Simulation summary

## orthorhombic NNbSiW in Pmm2, orthorhombic
optB88-vdW results
cell volume V: 53.74 Å³
number of atoms in the cell: 4